Simulation summary

phonons at Γ and the response to a field (r2SCAN+rVV10) predicts that ordered TlSe0.5S0.5 (#127) (temperature: 300, bands: hse06, carriers: electrons, doping: 19) has a polar phonon's effective energy of 14 meV.